Calculated properties

SrMg2Ag in Cmcm | r2SCAN | Mg NQCC (absolute value) 3.50 MHz | highest zero-field quadrupole resonance frequency of the Mg nuclei 0.939 MHz | Ag-site V_zz 7.96 ×10²¹ V/m² | EFG asymmetry (Ag) 0.67
tetragonal Fe7Ga in I4/mmm, no. 139 | r2SCAN | density ρ 8.07 g cm⁻³ | ΔE vs. competing phases 3 meV/atom | cohesion energy 4.50 eV per atom | N(E_F) 0.52 per eV per atom
monoclinic CaMn3(P2O7)2 in P21/c, no. 14 | a search for hops corrected in HSE06 (with a learned potential, which alone relaxed some or all structures) | copper interstitial migration energy along the most favorable pathway (HSE06) 1.102 eV
tetragonal RbLiHgTe2 in I-4m2, no. 119 | r²SCAN+rVV10 | DOS effective mass m_d* of the conduction band 0.15 m_0 | electron effective density of states (Nc) at 300 K 1.4e+18 per cm³ | energy distance from the lowest conduction band to the next 2.06 eV | hole effective mass 0.56 m_0 | valence-band density-of-states effective mass 1.1 m_0 | effective DOS N_v (T = 300 K) 3e+19 per cm³
α-Zn2V2O7 in C2/c, at 1.5 GPa | M06-SX | calculated E_g 4.5 eV
triclinic PtRhF6 in P-1, no. 2 | r2SCAN | paramagnetic Curie–Weiss temperature 52 K
CaNpVO6 in C2/c | r2SCAN | energy above the hull (EAH) 67 meV/atom | cohesion energy 6.19 eV per atom | density ρ 5.29 g cm⁻³ | heat of formation with spin-orbit effects included -3.071 eV per atom
L12 Ti3Al in Pm-3m | r2SCAN | first-neighbor distance r(Ti–Al) 2.86 Å | shortest Ti–Ti distance 2.86 Å